{"compound": "trigonal In3P2Sb", "space_group": "P3m1", "method": "PBEsol", "a-axis lattice constant [angstrom]": 4.301, "c-axis lattice parameter [angstrom]": 10.60, "mass density [g/cm³]": 5.165, "average nearest-neighbor distance [angstrom]": 2.588}
{"compound": "cubic Cu", "space_group": "Fm-3m", "system": "+1% [111] uniaxial strain", "method": "GFN1-xTB (tight binding)", "E_strain [meV/atom]": 0.093, "uniaxial stress (+ tensile, − compressive) [GPa]": 0.392}